DFT results

At the r2SCAN level, orthorhombic Na₂YbMoO₈P (Ibca) shows a depth of the other spin channel's band edge below the valence band maximum of 0.35 eV and a CBM offset between the two spin channels of 3.14 eV. According to r2SCAN, triclinic NbBa₃O₆ (P1) has a depth of the other spin channel's band edge below the valence band maximum of 0.08 eV and a CBM offset between the two spin channels of 2.80 eV. According to r2SCAN, triclinic Nb₂Ti₂EuNa₃O₁₂ (P1) has a depth of the other spin channel's band edge below the valence band maximum of 0.16 eV and a CBM offset between the two spin channels of 2.16 eV. At the r2SCAN level, tetragonal EuLa₂S₄ (I4̄2d) shows a depth of the other spin channel's band edge below the valence band maximum of 2.13 eV and a CBM offset between the two spin channels of 0.11 eV. At the r²SCAN+rVV10 level, tetragonal VP₂H₈Br₆ (I4/m) shows a depth of the other spin channel's band edge below the valence band maximum of 0.30 eV and a CBM offset between the two spin channels of 0.80 eV. At the r²SCAN+U+rVV10 level, triclinic C₁₀H₁₆CoO₁₀ (P1̄) shows a depth of the other spin channel's band edge below the valence band maximum of 0.00 eV and a CBM offset between the two spin channels of 0.17 eV. At the r²SCAN+U level, monoclinic InNiLa₂O₆ (P2₁/c) shows a depth of the other spin channel's band edge below the valence band maximum of 0.72 eV and a CBM offset between the two spin channels of 1.55 eV. At the r²SCAN+U level, rhombohedral PuAc₃Cs₃O₈ (R3̄m) shows a depth of the other spin channel's band edge below the valence band maximum of 0.96 eV and a CBM offset between the two spin channels of 0.41 eV. At the r²SCAN+U level, rhombohedral NpZn₃Cs₂F₁₂ (R3̄m) shows a depth of the other spin channel's band edge below the valence band maximum of 0.00 eV and a CBM offset between the two spin channels of 0.26 eV. At the r²SCAN+U level, CdNiRhF6 (P-31c) shows a depth of the other spin channel's band edge below the valence band maximum of 0.56 eV and a CBM offset between the two spin channels of 0.60 eV. At the r2SCAN level, cubic Cr₄InAgSe₈ (F4̄3m) shows a depth of the other spin channel's band edge below the valence band maximum of 0.03 eV and a CBM offset between the two spin channels of 0.43 eV. At the r²SCAN+rVV10 level, C16H28CuN4O14 (P-1) shows a depth of the other spin channel's band edge below the valence band maximum of 0.22 eV and a CBM offset between the two spin channels of 0.96 eV. According to r2SCAN, orthorhombic K₂ReF₈ (potassium octafluororhenate(VI)) (Pnma) has a depth of the other spin channel's band edge below the valence band maximum of 2.14 eV and a CBM offset between the two spin channels of 0.82 eV. At the r2SCAN level, monoclinic Co(IO₃)₂ (cobalt iodate) (P2₁) shows a depth of the other spin channel's band edge below the valence band maximum of 0.73 eV and a CBM offset between the two spin channels of 0.50 eV. According to r²SCAN+U, monoclinic CuAg₂P₄O₁₂ (C2/c) has a depth of the other spin channel's band edge below the valence band maximum of 0.00 eV and a CBM offset between the two spin channels of 1.67 eV. At the r²SCAN+U level, triclinic CaFeVP₄O₁₄ (P1) shows a depth of the other spin channel's band edge below the valence band maximum of 0.80 eV and a CBM offset between the two spin channels of 0.81 eV.